First-principles data

1. BaIn6 (space group Cmmm): r²SCAN total spin moment 0.00 μB/formula unit
2. SrPdIn2 (space group Cmcm): PBE net moment 0.00 μB/formula unit
3. BaAlBO4 (space group Cm): r2SCAN+rVV10 net magnetic moment 0.00 μB per formula unit
4. Al2Te2Se (space group Imm2): r2SCAN+rVV10 magnetic moment 0.00 μB/formula unit
5. TlOF (space group R-3m): r²SCAN magnetic moment 0.00 μB/formula unit
6. CoSb2O3Br2 (space group P-1): HISS (remark: not the ground state) total spin moment per formula unit 3.00 μB
7. K2SnSe2 (space group P21/c): r2SCAN+rVV10 total magnetic moment 0.00 μB per formula unit
8. Sn2IrO6 (space group Cmmm): r2SCAN+rVV10 (remark: the magnetic order is undecided) total magnetic moment per formula unit 0.23 μB
9. Mg4MnCd3S4Te4 (space group Cm): LAK (remark: another spin order may be lower) net magnetic moment 5.00 μB per formula unit
10. CaMgSn2S4 (space group R3m): r2SCAN+rVV10 total magnetic moment per formula unit 0.00 μB
11. KNbCl6 (space group F-43m): r2SCAN+rVV10 total spin moment per formula unit 0.00 μB
12. KSi2 (space group P-3m1): r²SCAN total spin moment 0.00 μB per formula unit
13. Pb2YSbO6 (space group P21/c): r²SCAN magnetic moment 0.00 μB per formula unit
14. Mn6S4SeTe (space group Cm): r2SCAN+rVV10 (remark: not the ground state) total magnetic moment per formula unit 30.00 μB
15. CsAlCl4 (space group Pnma): r2SCAN+rVV10 total magnetic moment 0.00 μB per formula unit
16. MnPdGe (space group P-62m): PBE magnetic moment 3.36 μB/formula unit
17. YBiO2Br2 (space group P21/m): PBEsol total spin moment 0.00 μB per formula unit
18. K2WO3(TeO3) (space group P21/m): HSE06 net moment per formula unit 0.00 μB
19. CaV2O4 (space group P1): r2SCAN+U net magnetic moment 0.00 μB/formula unit
20. TlAgS2 (space group P2/c): r²SCAN total moment μ_tot 0.00 μB per formula unit
21. L10 NiFe: PBE net moment per formula unit 3.15 μB
22. TmBi2O4Br (space group P4/mmm): v2-sregTM (remark: other calculations of this phase find no net moment) total spin moment 2.0 μB/formula unit
23. AlSnAsO4 (space group Pbam): r2SCAN+rVV10 total magnetic moment 0.00 μB per formula unit
24. Cs4PtH6 (space group Im-3m): r2SCAN+rVV10 total spin moment 1.53 μB per formula unit